Simulation summary

With HSE06, we obtain for Pb2CsF5 (space group No. 164) a magnetic moment of 0.00 μB per formula unit. Calculations on MnMgAg2Cl6 (space group No. 146) with r2SCAN+U yield a magnetic moment of 0.00 μB/formula unit. Calculations on Th4KSi5 (space group No. 63) with PBE yield a total magnetization of 0.00 μB per formula unit. With r2SCAN+rVV10, we obtain for Au2PtLa (space group No. 15) a total spin moment of 0.00 μB per formula unit. Calculations on TaInO3 (space group No. 148) with r2SCAN+U yield a magnetic moment of 0.00 μB per formula unit. With r2SCAN+rVV10, we obtain for PaCdCl6 (space group No. 148) a net magnetic moment of 1.00 μB/formula unit. With r2SCAN, we obtain for CuZnO5P (space group No. 12) a magnetic moment of 0.00 μB per formula unit. Calculations on NiPdFe (space group No. 12) with r2SCAN yield a magnetic moment of 4.08 μB/formula unit. Calculations on TlPtP2O8 (space group No. 148) with r2SCAN yield a total spin moment of 1.0 μB per formula unit. Calculations on LiNb3O8 (space group P-421m) with r2SCAN yield a net moment of 0.00 μB/formula unit. With HSEsol, we obtain for Pb26CsSe26Br (space group No. 160) a net moment m per formula unit of 0.00 μB. Calculations on Np3S6H (space group No. 36) with r2SCAN yield a total magnetic moment of 10.0 μB/formula unit. With rev-vdW-DF2, we obtain for MnSbTe3 (space group No. 12) a net moment m per formula unit of 0.00 μB. Calculations on RuMnSi (space group No. 8) with v2-sregTM yield a magnetic moment of 0.00 μB/formula unit. Calculations on ilmenite cadmium metatitanate with HSE06 yield a magnetic moment per formula unit of 0.00 μB. With r2SCAN, we obtain for ThTc3C (space group Pm-3m) a total magnetic moment per formula unit of 0.00 μB. With r2SCAN, we obtain for Al4Cu2ScLi (space group No. 139) a total magnetic moment of 0.00 μB/formula unit. Calculations on CaSn2N2 (space group R-3m) with r2SCAN yield a net moment per formula unit of 0.00 μB. With B3LYP, we obtain for B2 zirconium cobalt (space group No. 221) a magnetic moment per formula unit of 1.0 μB. With r2SCAN, we obtain for P4SeS5 (space group No. 20) a total magnetic moment per formula unit of 0.00 μB. With r2SCAN, we obtain for Be12SiB6 (space group No. 8) a total magnetic moment per formula unit of 0.00 μB. With r2SCAN+rVV10, we obtain for WZrS5 (space group No. 11) a net magnetic moment of 0.00 μB per formula unit. Calculations on Zr3Sc2Ge4 (space group No. 14) with r2SCAN yield a magnetic moment of 0.00 μB per formula unit. With r2SCAN+U, we obtain for TcVPb2O6 (space group No. 127) a total magnetic moment of 0.00 μB/formula unit.